Simulation summary

Calculations on EuPtGe3 (I4mm) with r²SCAN yield a max. phonon frequency of 252 cm⁻¹, an average phonon frequency ⟨ω⟩ of 131 cm⁻¹, a Debye temperature θ$_{D}$ from the average phonon frequency of 251 K, a width of the widest forbidden frequency range between phonon bands of 0 cm⁻¹, a zero-point energy correction of 24.4 meV per atom and a specific heat c$_{v}$ at 298 K of 0.212 J/(g K).

Calculations on tetragonal AgMg$_{2}$InSe$_{4}$ (I$\bar{4}$2m, #121) with r2SCAN+rVV10 yield a max. phonon frequency of 316 cm⁻¹, a highest LO phonon frequency at Γ of 316 cm⁻¹, an average phonon frequency ⟨ω⟩ of 158 cm⁻¹, a Debye temperature θ$_{D}$ from the average phonon frequency of 303 K, a width of the widest forbidden frequency range between phonon bands of 36 cm⁻¹ and a zero-point energy correction of 29.4 meV per atom.

With r²SCAN, we obtain for monoclinic Sr$_{2}$GaIrO$_{6}$ (C2/m, #12) (remark: has imaginary modes; may be too low, without LO-TO splitting) a max. phonon frequency of 800 cm⁻¹.

Calculations on triclinic La$_{2}$MgRhO$_{6}$ (P$\bar{1}$, #2) with r²SCAN (remark: has imaginary modes; may be too low, without LO-TO splitting) yield a max. phonon frequency of 699 cm⁻¹.

Calculations on trigonal ZnMnTeO$_{6}$ (P$\bar{3}$1c, #163) with r2SCAN+U yield a max. phonon frequency of 725 cm⁻¹, an average phonon frequency ⟨ω⟩ of 407 cm⁻¹, a Debye temperature θ$_{D}$ from the average phonon frequency of 781 K, a width of the widest forbidden frequency range between phonon bands of 64 cm⁻¹, a zero-point energy correction of 75.7 meV per atom and a specific heat c$_{v}$ at 298 K of 0.466 J/(g K).

With r²SCAN, we obtain for hexagonal LiNdSn (P6$_{3}$mc, #186) a max. phonon frequency of 403 cm⁻¹, an average phonon frequency ⟨ω⟩ of 171 cm⁻¹, a Debye temperature θ$_{D}$ from the average phonon frequency of 329 K, a width of the widest forbidden frequency range between phonon bands of 156 cm⁻¹, a zero-point energy correction of 31.8 meV per atom and a specific heat c$_{v}$ at 298 K of 0.256 J/(g K).

Calculations on tetragonal ordered SrSe$_{0.25}$S$_{0.75}$ (P4/mmm, #123) with r2SCAN+rVV10 yield a max. phonon frequency of 287 cm⁻¹, a highest LO phonon frequency at Γ of 287 cm⁻¹, an average phonon frequency ⟨ω⟩ of 151 cm⁻¹, a Debye temperature θ$_{D}$ from the average phonon frequency of 290 K, a width of the widest forbidden frequency range between phonon bands of 0 cm⁻¹ and a zero-point energy correction of 28.1 meV per atom.

Calculations on monoclinic Cr$_{2}$(PO$_{4}$)I (P2$_{1}$/c, #14) with r2SCAN+U yield a max. phonon frequency of 1269 cm⁻¹, an average phonon frequency ⟨ω⟩ of 404 cm⁻¹, a Debye temperature θ$_{D}$ from the average phonon frequency of 776 K, a width of the widest forbidden frequency range between phonon bands of 255 cm⁻¹, a zero-point energy correction of 75.2 meV per atom and a specific heat c$_{v}$ at 298 K of 0.444 J/(g K).

Calculations on alpha-zinc borate phosphate with r²SCAN yield a max. phonon frequency of 1328 cm⁻¹, a highest LO phonon frequency at Γ of 1328 cm⁻¹, an average phonon frequency ⟨ω⟩ of 471 cm⁻¹, a Debye temperature θ$_{D}$ from the average phonon frequency of 903 K, a width of the widest forbidden frequency range between phonon bands of 190 cm⁻¹ and a zero-point energy correction of 87.5 meV per atom.

Calculations on monoclinic antimony triselenide (Sb$_{2}$Se$_{3}$) (P2$_{1}$/c, #14) with r2SCAN+rVV10 yield a max. phonon frequency of 234 cm⁻¹, an average phonon frequency ⟨ω⟩ of 121 cm⁻¹, a Debye temperature θ$_{D}$ from the average phonon frequency of 231 K, a width of the widest forbidden frequency range between phonon bands of 26 cm⁻¹, a zero-point energy correction of 22.4 meV per atom and a specific heat c$_{v}$ at 298 K of 0.251 J/(g K). In the lab, Sb2Se3 (phase not stated) shows a Debye temperature of 240 K (80 K).

With r²SCAN, we obtain for orthorhombic Ba$_{2}$Mg$_{2}$B$_{2}$TeO$_{10}$ (Cmce, #64) a max. phonon frequency of 1421 cm⁻¹, a highest LO phonon frequency at Γ of 1405 cm⁻¹, an average phonon frequency ⟨ω⟩ of 446 cm⁻¹, a Debye temperature θ$_{D}$ from the average phonon frequency of 855 K, a width of the widest forbidden frequency range between phonon bands of 230 cm⁻¹ and a zero-point energy correction of 82.9 meV per atom.

Calculations on tetragonal In$_{2}$IrO$_{6}$ (P4$_{2}$/mnm, #136) with r²SCAN (remark: may be too low, without LO-TO splitting) yield a max. phonon frequency of 757 cm⁻¹.

With r²SCAN, we obtain for orthorhombic Nd$_{2}$Cu$_{2}$O$_{5}$ (Pbam, #55) a max. phonon frequency of 715 cm⁻¹, a highest LO phonon frequency at Γ of 715 cm⁻¹, an average phonon frequency ⟨ω⟩ of 289 cm⁻¹, a Debye temperature θ$_{D}$ from the average phonon frequency of 555 K, a width of the widest forbidden frequency range between phonon bands of 40 cm⁻¹ and a zero-point energy correction of 53.8 meV per atom.

Calculations on monoclinic FeBAs$_{2}$O$_{6}$ (C2/c, #15) with r2SCAN+U+rVV10 yield a max. phonon frequency of 1019 cm⁻¹, a highest LO phonon frequency at Γ of 1019 cm⁻¹, an average phonon frequency ⟨ω⟩ of 435 cm⁻¹, a Debye temperature θ$_{D}$ from the average phonon frequency of 835 K, a width of the widest forbidden frequency range between phonon bands of 29 cm⁻¹ and a zero-point energy correction of 81.0 meV per atom.

With r²SCAN, we obtain for rhombohedral InAsF$_{6}$ (R$\bar{3}$, #148) a max. phonon frequency of 715 cm⁻¹, a highest LO phonon frequency at Γ of 714 cm⁻¹, an average phonon frequency ⟨ω⟩ of 298 cm⁻¹, a Debye temperature θ$_{D}$ from the average phonon frequency of 572 K, a width of the widest forbidden frequency range between phonon bands of 138 cm⁻¹ and a zero-point energy correction of 55.4 meV per atom.

Calculations on C10H12FeN6O2PdS4 (P-1) with r2SCAN+rVV10 yield a max. phonon frequency of 3185 cm⁻¹, an average phonon frequency ⟨ω⟩ of 937 cm⁻¹, a Debye temperature θ$_{D}$ from the average phonon frequency of 1798 K, a width of the widest forbidden frequency range between phonon bands of 851 cm⁻¹, a zero-point energy correction of 174.3 meV per atom and a specific heat c$_{v}$ at 298 K of 0.837 J/(g K).

With r²SCAN, we obtain for rhombohedral ordered Sr$_{0.5}$Ca$_{0.5}$F$_{2}$ (R$\bar{3}$m, #166) a max. phonon frequency of 443 cm⁻¹, a highest LO phonon frequency at Γ of 443 cm⁻¹, an average phonon frequency ⟨ω⟩ of 235 cm⁻¹, a Debye temperature θ$_{D}$ from the average phonon frequency of 451 K, a width of the widest forbidden frequency range between phonon bands of 0 cm⁻¹ and a zero-point energy correction of 43.7 meV per atom. Experimentally, Sr0.5Ca0.5F2 (alloy, Fm-3m) has a Debye temperature of 346 K (diffraction, X-ray Debye-Waller factor).

With r²SCAN, we obtain for rhombohedral CuSb$_{3}$(PO$_{4}$)$_{6}$ (R3, #146) a max. phonon frequency of 1250 cm⁻¹, a highest LO phonon frequency at Γ of 1249 cm⁻¹, an average phonon frequency ⟨ω⟩ of 511 cm⁻¹, a Debye temperature θ$_{D}$ from the average phonon frequency of 980 K, a width of the widest forbidden frequency range between phonon bands of 289 cm⁻¹ and a zero-point energy correction of 95.0 meV per atom.

Calculations on γ''-NbNi$_{3}$ (I4/mmm, #139) with r²SCAN yield a max. phonon frequency of 264 cm⁻¹, an average phonon frequency ⟨ω⟩ of 192 cm⁻¹, a Debye temperature θ$_{D}$ from the average phonon frequency of 368 K, a width of the widest forbidden frequency range between phonon bands of 0 cm⁻¹, a zero-point energy correction of 35.6 meV per atom and a specific heat c$_{v}$ at 298 K of 0.344 J/(g K).

With r²SCAN, we obtain for monoclinic Ba$_{2}$CaB$_{2}$S$_{6}$ (C2/m, #12) a max. phonon frequency of 888 cm⁻¹, a highest LO phonon frequency at Γ of 888 cm⁻¹, an average phonon frequency ⟨ω⟩ of 267 cm⁻¹, a Debye temperature θ$_{D}$ from the average phonon frequency of 512 K, a width of the widest forbidden frequency range between phonon bands of 331 cm⁻¹ and a zero-point energy correction of 49.6 meV per atom.

With r2SCAN+rVV10, we obtain for orthorhombic potassium tetrathiomolybdate (K$_{2}$MoS$_{4}$) (Pnma, #62) a max. phonon frequency of 517 cm⁻¹, a highest LO phonon frequency at Γ of 517 cm⁻¹, an average phonon frequency ⟨ω⟩ of 186 cm⁻¹, a Debye temperature θ$_{D}$ from the average phonon frequency of 357 K, a width of the widest forbidden frequency range between phonon bands of 251 cm⁻¹ and a zero-point energy correction of 34.6 meV per atom.

With r²SCAN, we obtain for RhS2 (Pa-3) a max. phonon frequency of 362 cm⁻¹, an average phonon frequency ⟨ω⟩ of 224 cm⁻¹, a Debye temperature θ$_{D}$ from the average phonon frequency of 429 K, a width of the widest forbidden frequency range between phonon bands of 30 cm⁻¹, a zero-point energy correction of 41.6 meV per atom and a specific heat c$_{v}$ at 298 K of 0.403 J/(g K).

With r2SCAN+rVV10, we obtain for orthorhombic Mg(XeF$_{2}$)$_{2}$(AsF$_{6}$)$_{2}$ (Pbam, #55) a max. phonon frequency of 761 cm⁻¹, a highest LO phonon frequency at Γ of 761 cm⁻¹, an average phonon frequency ⟨ω⟩ of 312 cm⁻¹, a Debye temperature θ$_{D}$ from the average phonon frequency of 598 K, a width of the widest forbidden frequency range between phonon bands of 62 cm⁻¹ and a zero-point energy correction of 58.0 meV per atom.

Calculations on monoclinic K$_{2}$MnP$_{2}$S$_{6}$ (P2$_{1}$/c, #14) with r2SCAN+rVV10 yield a max. phonon frequency of 637 cm⁻¹, a highest LO phonon frequency at Γ of 636 cm⁻¹, an average phonon frequency ⟨ω⟩ of 229 cm⁻¹, a Debye temperature θ$_{D}$ from the average phonon frequency of 439 K, a width of the widest forbidden frequency range between phonon bands of 98 cm⁻¹ and a zero-point energy correction of 42.5 meV per atom.